| Crystal | Space group | Functional | Result |
|---|---|---|---|
| monoclinic TaSi3C2Ge2 | Cm, #8 | GFN1-xTB (tight binding) | cell volume 225.7 Å³; number of formula units Z 2 |
| CrZr8Si7O32 | I-4 | PBE0 | volume of the unit cell 945.6 Å³; number of formula units Z 2 |
| CaZnIn | I4/mmm | r²SCAN | conventional cell volume 299.5 Å³; number of atoms in the cell 12 |
| NiAs-type molybdenum mononitride | P63/mmc, #194 | PET-MAD-S 1.6 (machine-learned potential) | unit cell volume 39.98 Å³; number of atoms in the cell 4 |